Computed values

AlIn3P2Sb2 (P-4m2)
functional: DFT-HSE06
unit cell volume (8 atoms): 227.1 Å³